Calculations on Pd₃Sc₂Sr [No. 123] with r²SCAN yield an energy above hull of 22 meV/atom, a cohesive energy of 4.48 eV/atom, a states at Fermi level of 0.60 per eV per atom, an unenhanced Sommerfeld coefficient of 8.52 mJ/(mol K²) and a density of 6.81 g/cm³.
With r²SCAN, we obtain for kesterite-type copper zinc silicon selenide (Cu2ZnSiSe4) an isochoric heat capacity (50 K) of 64.8 J/(mol K), an isochoric heat capacity (100 K) of 125.6 J/(mol K), an isochoric heat capacity (200 K) of 171.2 J/(mol K), an isochoric heat capacity (298 K) of 185.6 J/(mol K), an isochoric heat capacity (600 K) of 196.0 J/(mol K) and an isochoric heat capacity (1000 K) of 198.4 J/(mol K).
With r²SCAN, we obtain for La2Ru2Zn2C [C2/m] an energy above hull of 29 meV/atom, a cohesive energy of 4.76 eV/atom, a states at Fermi level of 0.59 per eV per atom, an unenhanced Sommerfeld coefficient of 9.66 mJ/(mol K²) and a density of 7.69 g/cm³.
With PBEsol+DMFT, we obtain for ZnFe₂Si [No. 123] ([001] axis strained uniaxially by +3%) an electronic heat capacity coefficient γ of 27.940 mJ/(mol K²).
With r²SCAN, we obtain for LaRhAg [Cmcm] an energy above hull of 57 meV/atom, a cohesive energy of 4.58 eV/atom, a states at Fermi level of 0.52 per eV per atom, an unenhanced Sommerfeld coefficient of 3.66 mJ/(mol K²) and a density of 8.66 g/cm³.
With r2SCAN, quasi-harmonic to first order, at constant pressure, with the electrons' part, if any, we obtain for cubic antiperovskite K₃OI a heat capacity at constant pressure at 300 K by r2SCAN of 124.5 J/(mol K).
With r²SCAN, we obtain for Ga₂Fe₅B₂ [No. 64] an energy above hull of 74 meV/atom, a cohesive energy of 4.72 eV/atom, a states at Fermi level of 0.42 per eV per atom, an unenhanced Sommerfeld coefficient of 8.91 mJ/(mol K²) and a density of 7.50 g/cm³.
With r2SCAN, harmonic, at constant volume, we obtain for Zr₂Dy₂N₃ [No. 12] a harmonic heat capacity at 298 K by r2SCAN of 146.3 J/(mol K).
Calculations on Pt₂MnLa [No. 166] with r²SCAN yield an energy above hull of 39 meV/atom, a cohesive energy of 5.61 eV/atom, a states at Fermi level of 0.36 per eV per atom, an unenhanced Sommerfeld coefficient of 3.40 mJ/(mol K²), a density of 11.44 g/cm³ and a formation energy with spin-orbit coupling of -0.943 eV/atom.
With r²SCAN, we obtain for Pd₁₄NbTi [No. 123] an energy above hull of 35 meV/atom, a cohesive energy of 4.61 eV/atom, a states at Fermi level of 0.90 per eV per atom, an unenhanced Sommerfeld coefficient of 34.1 mJ/(mol K²) and a density of 11.28 g/cm³.
Calculations on ZnPt₅Mn₂ [No. 55] with r²SCAN yield an energy above hull of 4 meV/atom, a cohesive energy of 5.14 eV/atom, a states at Fermi level of 0.39 per eV per atom, an unenhanced Sommerfeld coefficient of 7.28 mJ/(mol K²), a density of 16.21 g/cm³ and a formation energy with spin-orbit coupling of -0.577 eV/atom.
With PBEsol+DMFT, we obtain for Mn3Co4Pt3 [P3m1] an electronic heat capacity coefficient γ of 132.6 mJ/(mol K²).